Simulation summary

## K$_{6}$HgSe$_{4}$ [#186]
r2SCAN+rVV10 results
energy above the convex hull: 0.0 meV/atom
crystal binding energy relative to isolated atoms: 2.75 eV atom⁻¹
density ρ: 3.45 g/cm3
formation energy with SOC: -1.195 eV atom⁻¹
experiment: density = 3.404 g/cm³ (hexagonal, X-ray density, X-ray diffraction)

## Y2CoRhB2N2 [P-4m2]
r2SCAN+SOC results
Rh orbital magnetic moment (spin quantization axis along c): 0.002 μB
m$_{orb}$(Co) for M ∥ a: 0.013 μB
m$_{orb}$(Rh) for M ∥ a: 0.002 μB

## Cs$_{3}$SO$_{4}$F [#215]
SevenNet-l3i5 (machine-learned potential) results
bulk modulus K: 24 GPa

## YZnAsO [#129], As vacancy (V$_\text{As}$)
HSE06 results
remark: further charges may be stable
(+1/−1) transition level above the valence band: 1.20 eV
(+1/−1) transition level below the conduction band: 0.60 eV
(−1/−2) double acceptor level above the valence band: 1.39 eV
(−1/−2) double acceptor level below the conduction band: 0.40 eV
(−2/−3) triple acceptor level above the valence band: 1.47 eV
(−2/−3) triple acceptor level below the conduction band: 0.32 eV